First-principles data

DFT-PBE predicts that orthorhombic Ba2PtAu (Amm2, orthorhombic) has a volume of the conventional unit cell (Z = 2) of 256.6 Å³.
DFT-HSE06 gives rhombohedral Sc4AgNi2Cd (R-3m, rhombohedral) a volume of the conventional unit cell (hexagonal axes) of 442.5 Å³ and a number of formula units Z of 3.
DFT-PBEsol predicts that cubic Cu3In (Pm-3m, cubic) has a volume of the conventional unit cell (Z = 1) of 54.60 Å³.
DFT-r2SCAN predicts that triclinic BaCdAu2(CN)6 (P1, triclinic) has a volume of the conventional unit cell (16 atoms) of 348.3 Å³.
PW91 predicts that cubic gold (Fm-3m, cubic) has a volume of the conventional unit cell of 72.28 Å³ and a number of atoms in the cell of 4.
DFT-HSE06 gives orthorhombic PtSiS (Pbca, orthorhombic) a volume of the conventional unit cell (Z = 8) of 392.4 Å³ and a volume per atom of 16.35 Å³.
PET-OMAD-S (machine-learned potential) gives cubic Hf2RuCu (Fm-3m, cubic) a volume of the conventional unit cell (Z = 4) of 265.4 Å³.
DFT-r2SCAN predicts that BaNiAs2 (Cmcm) has a volume of the conventional unit cell of 428.5 Å³ and a number of atoms in the cell of 16.